## Cs₂Hg₃I₈ (Cm, No. 8), gap: HSE06, wavelength: 589, thickness: 500
r2SCAN with independent particles and HSE06's gap, at long wavelengths results
independent-particle refractive index in the long-wavelength limit: 2.02
long-wavelength birefringence in the independent-particle approximation: 0.101

## Sc2WO6 (P2/c), gap: HSE06, wavelength: 589, thickness: 500
r2SCAN with independent particles and HSE06's gap, at long wavelengths results
independent-particle refractive index in the long-wavelength limit: 2.21
long-wavelength birefringence in the independent-particle approximation: 0.094